Calculated properties

Calculations on a lanthanum niobate (22-1) [C2/c]/silicon(111) [Fd-3m] stack with r2SCAN+rVV10 yield a minimum atom–atom distance between film and substrate of 1.71 angstrom.
Calculations on P63/mmc Ti2AlC(0001) on F-43m CdS(111)A with r2SCAN+rVV10 yield a minimum atom–atom distance between film and substrate of 2.45 angstrom and an interface dipole potential step ΔV of 1.15 eV.
With r2SCAN+rVV10, we obtain for Cmcm ZrGe2(010) on Pnma BaCO3(101) a minimum atom–atom distance between film and substrate of 2.28 angstrom and an interface dipole potential step ΔV of 2.21 eV.
With r2SCAN+rVV10, we obtain for a NbRh3(110) [Pm-3m]/Bi2Te2S(0001) [R-3m] stack a minimum atom–atom distance between film and substrate of 2.62 angstrom.
With r2SCAN+rVV10, we obtain for Fm-3m Ca(100) on I-42m Cu2HgGeS4(001) a minimum atom–atom distance between film and substrate of 2.71 angstrom and an interface dipole potential step ΔV of -1.59 eV.
Calculations on P63/mmc Ti(10-10) on C2/m AlNbO4(20-1) with r2SCAN+rVV10 yield a minimum atom–atom distance between film and substrate of 1.99 angstrom and an interface dipole potential step ΔV of 1.87 eV.
Calculations on a silica(10-10) [P3221]/gadolinium aluminate (001) [Pnma] stack with r2SCAN+rVV10 yield a minimum atom–atom distance between film and substrate of 1.60 angstrom.
Calculations on a PdCoO2(01-12) [R-3m]/boron phosphide (111)B [F-43m] stack with r2SCAN+rVV10 yield a minimum atom–atom distance between film and substrate of 1.41 angstrom and an interface dipole potential step ΔV of -0.23 eV.